formula  theory  remark  optical constant n at 633 nm
amorphous Zn70In30 oxide  r2SCAN with HSE06's shift  a learned potential made the glass  2.150